First-principles data

r²SCAN run on GaBiTeSe (space group Cm) finished: ω_max(Γ) of the simulation cell = 137.4 cm^-1, E_mix (ref. GaBiTe2 and GaBiSe2, both R-3m) = 9.704 meV per atom